First-principles data

Compound	Symmetry	Functional	Remark	Result
SrRu2Ga3	P6/mmm	PBEsol	-	unit-cell volume 107.7 Å³; number of atoms in the cell 6
La₄Ni₃PdO₁₀ (lanthanum nickel palladium oxide)	#2	PET-OMat-S (machine-learned potential)	-	unit-cell volume (Z = 1) 242.4 Å³
NbFr₂SeCl₅	#107	r2SCAN	-	unit-cell volume (18 atoms) 604.9 Å³
CsTaCl₆ (cesium tantalum chloride)	#12	vdW-DF-C09	doubtful: it relaxed to a cell whose proportions differ from the given one's by over 8%	unit-cell volume (16 atoms) 453.9 Å³
LaGdOs2P2O2	P4mm	r2SCAN	-	unit-cell volume (8 atoms) 134.1 Å³
YScV₂Ge₂ (yttrium scandium vanadium germanide)	#107	r2SCAN	-	unit-cell volume (12 atoms) 230.5 Å³; volume per atom 19.21 Å³
SbRh₃	#221	r2SCAN	-	unit-cell volume (Z = 1) 60.51 Å³
Cu₅InF₈ (copper indium fluoride)	#166	PBEsol	-	unit-cell volume (hexagonal axes) 544.0 Å³; number of atoms in the cell 42; volume per atom 12.95 Å³
Tc₂ZnSi₃ (technetium zinc silicide)	#15	r2SCAN	-	unit-cell volume 622.6 Å³; number of atoms in the cell 48
Mn₂Ca₂Ge₂C	#12	PBEsol	-	unit-cell volume (14 atoms) 231.6 Å³; volume per atom 16.55 Å³
Tb3Au3Ga8	Immm	r2SCAN	-	unit-cell volume (Z = 2) 523.0 Å³
MgHgCd intermetallic	#107	PBEsol	-	unit-cell volume (Z = 2) 124.8 Å³; volume per atom 20.80 Å³
YCl₃ (yttrium chloride)	#12	vdW-DF3-opt2	-	unit-cell volume (16 atoms) 472.8 Å³
NaAg3TiS4	P-43m	r2SCAN	-	unit-cell volume 218.6 Å³; number of formula units Z 1; volume per atom 24.29 Å³
LiSc2MoC2	P-6m2	r2SCAN	-	unit-cell volume 92.10 Å³; number of atoms in the cell 6
EuNd3Co3Ge8	Pmm2	PBE+U	-	unit-cell volume 297.6 Å³; number of formula units Z 1